Computed values

We ran the Bethe-Salpeter equation (on r2SCAN's bands) on Na2Ti3O7 [P21/m] (gap: G0W0) and found that its S1 exciton binding energy (BSE) is 1.239 eV, its energy offset ΔE of the lowest optically bright exciton from the lowest singlet state is 354 meV and its energy difference ΔE between the first non-dark singlet state and the lowest singlet state is 201 meV.
We ran the Bethe-Salpeter equation (on r2SCAN's bands) on monoclinic Hg2Zn2(SO4)3 [C2/c] and found that its S1 exciton binding energy (BSE) is 0.881 eV, its energy offset ΔE of the lowest optically bright exciton from the lowest singlet state is 0.000 meV, its energy difference ΔE between the first non-dark singlet state and the lowest singlet state is 0.000 meV, its total oscillator strength per unit volume of the lowest-energy bright exciton is 0.91 per nm³, its lowest bright exciton oscillator strength for optimally polarised light is 2.7 per nm³ and its exciton singlet–triplet splitting is 843.5 meV.